BaSnSb [P$\bar{6}$m2] by r2SCAN+rVV10 -> unscreened Drude plasma frequency ħω_p 4.05 eV, energy of the lowest plasmon mode 10.75 eV, absorptance averaged over the solar spectrum in the opaque limit 50 %, energy width ΔE of the hyperbolic window 0.00 eV, interband ε$_{2}$ averaged over 800–2500 nm 16